Calculated properties

- tetragonal Sr2HfTiO6 (P4/mbm): MACE-MPA-0+D3(BJ) (machine-learned potential) cell volume V 256.4 Å³, number of atoms in the cell 20
- CaCoZnP (P4/nmm): r²SCAN cell volume V 145.7 Å³, number of formula units Z 2